First-principles data

crystal  symmetry  system  functional  remark  result
V₂S  P4/nmm, No. 129  -  r2SCAN+rVV10  -  shear modulus 62.3 GPa; Young's modulus 149 GPa; Poisson ratio 0.19; density 5.20 g/cm³; hydrostatic bulk modulus 57.8 GPa; universal anisotropy index 3.7
Rh₃Mn₃ScP₄  P6̄m2, No. 187  -  r2SCAN+DMFT at 600 K with a fixed double counting  -  magnetic ions' share of the states at the poorer edge of the gap by DMFT, taken as 0 if there is no gap or a wide band sets it 0.00 %
Zr2CuPdAl2  C2/m  -  AM05  doubtful: a missing or small moment may come from starting with too little spin, or none  magnetic moment 0.00 μB per atom
InRuNbMg  F4̄3m, No. 216  -  r2SCAN shifted to the HSE06 gap  -  refractive index at long wavelengths 5.01; electronic permittivity 25.1; refractive index at 589 nm 5.52; onset of direct absorption at 1 per μm 1.54 eV; computed onset above band gap 0.50 eV; onset of direct absorption at 10 per μm 1.59 eV
NaSr3NbO6  R-3c  (11-20) surface, ending in 2 Sr over 2 O, from the bulk band edges  HSE06  -  surface ionization energy 4.53 eV
amorphous Al₂O₃-MgO (molar ratio 34.2:65.8)  -  -  r2SCAN+rVV10  a learned potential made the glass; this method failed its lab check; its conductivities tend to be low  Allen-Feldman thermal conductivity at 300 K 1.49 W/(m K); thermal diffusivity at 300 K 0.592 mm²/s
cubic In₂O₃  -  -  r²SCAN  -  highest polar longitudinal frequency 614 cm-1
SnIn₂La₂  C2/m, No. 12  -  r²SCAN  -  plasma frequency 1.24 eV; rms Fermi velocity 3.64 ×10⁵ m/s; resistivity times mean free path 126 ×10⁻¹⁶ Ω m²; lowest plasma frequency 1.03 eV; highest plasma frequency 1.43 eV; resistivity times mean free path along best axis 98.6 ×10⁻¹⁶ Ω m²
In₂Ti₅Sb  I4/mmm, No. 139  (114) surface  RPBE  -  adsorption energy of H by RPBE -1.13 eV; adsorption energy of OH by RPBE -2.242 eV; adsorption energy of H less that of OH by RPBE 1.12 eV
GaNaGe₂O₆ pyroxene  -  -  r²SCAN  -  field gradient Vzz (Na) 1.13 ×10²¹ V/m²; field gradient's asymmetry (Na) 0.65; quadrupole coupling size (Na) 2.83 MHz; highest NQR line (Na) 1.51 MHz; field gradient Vzz (Ga) -1.61 ×10²¹ V/m²; field gradient's asymmetry (Ga) 0.17
In₆I₅Br  C2/m, No. 12  -  r2SCAN+rVV10  -  mean Bader charge (In) 0.63 e; mean Bader charge (I) -0.62 e; mean Bader charge (Br) -0.72 e
InCdCsCl₆  P312, No. 149  -  PBEsol  -  volume 33.1 Å³ per atom